crystal  space group  method  result
SrRhZnAl2  I4mm  HSEsol  volume of the unit cell 196.7 Å³; number of atoms in the cell 10; volume per atom 19.67 Å³
chalcopyrite CuGaSe2  I-42d  r2SCAN+rVV10  volume of the unit cell 344.3 Å³; number of formula units Z 4
monoclinic MgIn2Sb  Cm, #8  SevenNet-0 (machine-learned potential)  volume of the unit cell 216.6 Å³; number of atoms in the cell 8
monoclinic C6H5N3OS  P21, #4  r2SCAN+rVV10  volume of the unit cell (Z = 2) 321.3 Å³